PW91 predicts that rock-salt LiCl has a unit cell volume of 137.2 Å³ and a number of atoms in the cell of 8. vdW-DF3-opt1 predicts that InGe2 (space group I4/mmm) has a unit cell volume of 129.5 Å³, a number of formula units Z of 2 and a volume per atom of 21.58 Å³.